Calculated properties

Compound  Symmetry  Functional  Result
orthorhombic Ba4CuAgO8  Cmmm  r²SCAN  unit cell volume 433.1 Å³; number of formula units Z 2; volume per atom 15.47 Å³
orthorhombic Hg3ZnTe4  Amm2  PET-MAD-S 1.6 (machine-learned potential)  unit cell volume 538.5 Å³; number of formula units Z 2; volume per atom 33.65 Å³
hexagonal Zr3Ru3P2S  P-62m  PBE  unit cell volume (9 atoms) 138.1 Å³; volume per atom 15.34 Å³
cubic Ac2Hf2O7  Fd-3m  r²SCAN  unit cell volume (88 atoms) 1319 Å³
monoclinic W4S7Se  Pm  GFN1-xTB (tight binding)  unit cell volume 207.2 Å³; number of formula units Z 1; volume per atom 17.26 Å³
monoclinic ZnSn2  C2/m  r2SCAN+D3(BJ)-ATM  unit cell volume (6 atoms) 138.4 Å³
monoclinic KAgMoBr6  C2/c  r2SCAN+U+rVV10  unit cell volume (36 atoms) 1158 Å³
monoclinic KOsOBr4  C2/m  r2SCAN+D3(BJ)  unit cell volume (14 atoms) 352.9 Å³; volume per atom 25.21 Å³
tetragonal zinc oxide (ZnO)  I4/m  HSE06  unit cell volume 228.8 Å³; number of atoms in the cell 16
monoclinic Fe2Co4PdPt5  Cm  PBEsol  unit cell volume (24 atoms) 316.2 Å³; volume per atom 13.18 Å³
tetragonal HfTiN2O  I4mm  PBEsol+U  unit cell volume 158.7 Å³; number of formula units Z 2; volume per atom 15.87 Å³
trigonal LuTe2  P-3m1  rev-vdW-DF2  unit cell volume (Z = 1) 96.60 Å³
triclinic TlVHCl6  P1  r2SCAN+U+rVV10  unit cell volume 229.0 Å³; number of formula units Z 1
BaPbSnO3  P21/m  r²SCAN  unit cell volume (12 atoms) 282.8 Å³
trigonal GaTiAsO6  P321  r2SCAN+rVV10  unit cell volume 260.8 Å³; number of atoms in the cell 27
rhombohedral aluminum sulfide (Al2S3)  R-3c  r²SCAN  unit cell volume (hexagonal axes, Z = 6) 517.2 Å³
hexagonal Hf2AlB6  P6/mmm  PBEsol  unit cell volume 83.84 Å³; number of formula units Z 1; volume per atom 9.316 Å³
BaRhN  P63/mmc  r2SCAN+rVV10  unit cell volume (6 atoms) 152.8 Å³; volume per atom 25.46 Å³
orthorhombic SrLa3Ga2  Pmc21  r²SCAN  unit cell volume (12 atoms) 385.7 Å³
monoclinic LiSi5BO12  P21  r2SCAN+rVV10  unit cell volume 538.5 Å³; number of formula units Z 2
tetragonal PtAg8  I4/mmm  PBEsol  unit cell volume 295.0 Å³; number of formula units Z 2; volume per atom 16.39 Å³
monoclinic NbAu5  P2/m  PBEsol  unit cell volume (6 atoms) 102.9 Å³
tetragonal La2Zn  I4/mcm  PBEsol  unit cell volume 323.4 Å³; number of atoms in the cell 12
rhombohedral MgCdZn3O5  R3m  MACE-MPA-0+D3(BJ) (machine-learned potential)  unit cell volume (hexagonal axes) 386.7 Å³; number of formula units Z 3
trigonal ordered Mg0.75Zn0.25I2  P-3m1  LDA  unit cell volume (12 atoms) 368.5 Å³
GaSc2Al3N6  P3m1  PET-OMAD-S (machine-learned potential)  unit cell volume 113.2 Å³; number of formula units Z 1
monoclinic KTlPbI4  Cm  PBE0  unit cell volume (Z = 2) 629.7 Å³; volume per atom 44.98 Å³
tetragonal strontium hydride iodide (SrHI)  P4/nmm  r²SCAN  unit cell volume 164.2 Å³; number of formula units Z 2
tetragonal BaRhSi3  I4mm  r²SCAN  unit cell volume (10 atoms) 193.8 Å³
trigonal Hg3SSe2  P3m1  r²SCAN  unit cell volume (12 atoms) 340.7 Å³; volume per atom 28.39 Å³
orthorhombic MnFe2  Fmmm  PBE  unit cell volume 134.4 Å³; number of formula units Z 4; volume per atom 11.20 Å³
H2InI2Br3  P1  PBEsol+D3(BJ)  unit cell volume 219.4 Å³; number of formula units Z 1; volume per atom 27.42 Å³